{"formula": "Cd2TeS", "sg": "P3m1", "xc": "r2SCANh", "total spin moment [μB/formula unit]": 0.00}
{"formula": "orthorhombic NiFe2MnB2", "sg": "Cmm2, No. 35", "xc": "PBEsol", "remark": "another spin order may be lower", "magnetic moment [μB/formula unit]": 4.28}
{"formula": "Ti17TaIr18", "sg": "P4/mmm", "xc": "r2SCAN", "remark": "the magnetic order is undecided", "total magnetic moment per formula unit [μB]": 0.00}
{"formula": "rhombohedral Ni2NaRbF6", "sg": "R32, No. 155", "xc": "r2SCAN+rVV10", "magnetic moment per formula unit [μB]": 0.00}
{"formula": "MnAl2S2Se2", "sg": "P1", "xc": "LDA+U", "remark": "another spin order may be lower", "net moment per formula unit [μB]": 5.00}
{"formula": "tetragonal Ca7LiTe8F48", "sg": "I4mm, No. 107", "xc": "r2SCAN", "remark": "the magnetic order is undecided", "net magnetic moment per formula unit [μB]": 1.00}
{"formula": "tetragonal Co2KSe2", "sg": "I4/mmm, No. 139", "xc": "r2SCAN", "total spin moment per formula unit [μB]": 0.00}
{"formula": "cubic InHo2Te", "sg": "Fm-3m, No. 225", "xc": "r2SCAN+rVV10", "remark": "4f moments left out", "magnetic moment per formula unit [μB]": 0.00}
{"formula": "tetragonal PdFe2Ru", "sg": "P4/mmm, No. 123", "xc": "PBE", "remark": "not the ground state", "total magnetic moment per formula unit [μB]": 7.38}
{"formula": "orthorhombic Ni2Co6Ru", "sg": "Immm, No. 71", "xc": "PBEsol", "remark": "doubtful: two programs disagree under PBEsol; another spin order may be lower", "total magnetic moment [μB per formula unit]": 10.82}
{"formula": "tetragonal AuPtNa2Rb", "sg": "I4mm, No. 107", "xc": "r2SCAN", "net magnetic moment [μB/formula unit]": 0.00}
{"formula": "monoclinic Ga4O5", "sg": "P21, No. 4", "xc": "r2SCAN", "total spin moment [μB/formula unit]": 0.00}
{"formula": "YCoTe", "sg": "F-43m", "xc": "r2SCAN", "magnetic moment per formula unit [μB]": 0.00}
{"formula": "tetragonal CoBa3O4F", "sg": "I4/mcm, No. 140", "xc": "r2SCAN", "net magnetic moment [μB per formula unit]": 0.00}
{"formula": "VAu6Cu", "sg": "P4/mmm", "xc": "r2SCAN", "net magnetic moment [μB/formula unit]": 0.01}
{"formula": "orthorhombic Sn2Al2CuP5", "sg": "P21212, No. 18", "xc": "r2SCAN+rVV10", "magnetic moment per formula unit [μB]": 0.00}